DFT-r2SCAN run on Be4SiN4 in P3m1 finished: crystal density = 2.96 g/cm3, E_compound − E_competing phases = 108 meV atom⁻¹, cohesive energy = 5.53 eV atom⁻¹
DFT-r2SCAN run on Li2Fe2TeSe3 in C2 finished: crystal density = 4.15 g/cm3, E_compound − E_competing phases = 36 meV atom⁻¹, cohesive energy = 3.50 eV atom⁻¹
DFT-r2SCAN run on KYbV2O7 in C2 finished: crystal density = 4.19 g/cm3, E_compound − E_competing phases = 24 meV atom⁻¹, cohesive energy = 5.72 eV atom⁻¹
r²SCAN+U run on Rb2V5O10 in P1 finished: crystal density = 3.86 g/cm3, E_compound − E_competing phases = 45 meV atom⁻¹
DFT-r2SCAN run on KSb3O4Br2 in Amm2 finished: crystal density = 5.32 g/cm3, E_compound − E_competing phases = 51 meV atom⁻¹, cohesive energy = 3.63 eV atom⁻¹
r²SCAN+U run on BaLaCrO4 in Cmc21 finished: crystal density = 6.56 g/cm3, E_compound − E_competing phases = 20 meV atom⁻¹
r²SCAN+rVV10 run on CaBiBr2 in P-3m1 finished: crystal density = 4.99 g/cm3, E_compound − E_competing phases = 19 meV atom⁻¹, cohesive energy = 3.63 eV atom⁻¹
DFT-r2SCAN run on NaLaTe4 in P4/nbm finished: crystal density = 5.60 g/cm3, cohesive energy = 3.46 eV atom⁻¹
DFT-PBEsol run on Li2RhIn in F-43m finished: crystal density = 6.379 g/cm3, mean nearest-neighbour distance = 2.695 Å, cell parameter a = 6.224 Å, average distance from the In site to its 8 nearest neighbors = 2.695 Å
DFT-r2SCAN run on YTh2C in P-3m1, without spin polarization finished: crystal density = 8.59 g/cm3, cohesive energy = 6.06 eV atom⁻¹, density of states at the Fermi level = 1.425 per eV per atom
DFT-r2SCAN run on FeSbO3 in Pcca finished: crystal density = 5.42 g/cm3, E_compound − E_competing phases = 43 meV atom⁻¹, cohesive energy = 4.65 eV atom⁻¹
r²SCAN+U run on RbCr2F7 in P4/mmm finished: crystal density = 3.59 g/cm3, E_compound − E_competing phases = 25 meV atom⁻¹
DFT-r2SCAN run on TlVO2F2 in Ama2 finished: crystal density = 5.72 g/cm3, E_compound − E_competing phases = 1 meV atom⁻¹, cohesive energy = 4.83 eV atom⁻¹
DFT-r2SCAN run on defect chalcopyrite MnGa2Se4 finished: crystal density = 4.81 g/cm3, E_compound − E_competing phases = -16 meV atom⁻¹, cohesive energy = 3.51 eV atom⁻¹
DFT-PBEsol run on PdPb in Pm-3m finished: crystal density = 13.06 g/cm3, density of states at the Fermi level = 0.45 per eV per atom
r²SCAN+rVV10 run on CoO(OH) in Pmn21 finished: crystal density = 5.65 g/cm3, E_compound − E_competing phases = -23 meV atom⁻¹, cohesive energy = 4.54 eV atom⁻¹; vs experimental value: CoO(OH) (R-3m): density = 4.72 g/cm³
r²SCAN+rVV10 run on BaIn2Te4 in I-4 finished: crystal density = 5.42 g/cm3, E_compound − E_competing phases = 58 meV atom⁻¹, cohesive energy = 3.41 eV atom⁻¹
DFT-r2SCAN run on LiLuO2 in Pca21 finished: crystal density = 7.95 g/cm3, cohesive energy = 5.96 eV atom⁻¹
DFT-r2SCAN run on SrLu2BeO5 in I4/mcm finished: crystal density = 8.64 g/cm3, E_compound − E_competing phases = 26 meV atom⁻¹, cohesive energy = 6.62 eV atom⁻¹
r²SCAN+rVV10 run on elpasolite Rb2NaBiF6 finished: crystal density = 4.84 g/cm3, E_compound − E_competing phases = 21 meV atom⁻¹, cohesive energy = 3.94 eV atom⁻¹
DFT-r2SCAN run on SrRu2Ge2 in I4/mmm finished: crystal density = 7.50 g/cm3, E_compound − E_competing phases = -101 meV atom⁻¹, cohesive energy = 4.98 eV atom⁻¹, density of states at the Fermi level = 0.36 per eV per atom
r²SCAN+U run on Rb2KCoF6 in Immm finished: crystal density = 3.71 g/cm3
DFT-r2SCAN run on Ca4Ti3GeO12 in P21/c finished: crystal density = 4.31 g/cm3, E_compound − E_competing phases = 7 meV atom⁻¹, cohesive energy = 6.23 eV atom⁻¹
DFT-r2SCAN run on ScRh2Si2 in I4/mmm finished: crystal density = 6.62 g/cm3, cohesive energy = 5.94 eV atom⁻¹, density of states at the Fermi level = 0.41 per eV per atom
DFT-PBE run on AgAuF8 in C2/m finished: crystal density = 4.71 g/cm3, E_compound − E_competing phases = 16 meV atom⁻¹, cohesive energy = 2.38 eV atom⁻¹
DFT-r2SCAN run on IrHg4 in Im-3m finished: crystal density = 13.40 g/cm3, cohesive energy = 1.76 eV atom⁻¹, density of states at the Fermi level = 0.38 per eV per atom
DFT-PBE run on Y6Pd2Al in Immm finished: crystal density = 5.39 g/cm3, E_compound − E_competing phases = -4 meV atom⁻¹, cohesive energy = 4.52 eV atom⁻¹, density of states at the Fermi level = 0.91 per eV per atom
r²SCAN+U run on MnPdF4 in P2/c finished: crystal density = 4.92 g/cm3, E_compound − E_competing phases = 19 meV atom⁻¹
r²SCAN+rVV10 run on Cd2PbAs2 in P-3m1 finished: crystal density = 7.74 g/cm3, E_compound − E_competing phases = -29 meV atom⁻¹, cohesive energy = 2.54 eV atom⁻¹
DFT-r2SCAN run on ScNiAl2 in Cmcm finished: crystal density = 4.15 g/cm3, E_compound − E_competing phases = -51 meV atom⁻¹, cohesive energy = 4.65 eV atom⁻¹, density of states at the Fermi level = 0.40 per eV per atom
r²SCAN+rVV10 run on RbTlBr4 in I41/a finished: crystal density = 4.54 g/cm3, E_compound − E_competing phases = 6 meV atom⁻¹, cohesive energy = 2.60 eV atom⁻¹
DFT-PBE run on Ag2Te in Pm-3m finished: crystal density = 1.94 g/cm3, E_compound − E_competing phases = 299 meV atom⁻¹, cohesive energy = 2.25 eV atom⁻¹; vs experimental value: Ag2Te (P21/c): cohesive energy = 2.82 eV per atom (heats of formation); Ag2Te (hessite, P21/c): density = 8.5 g/cm³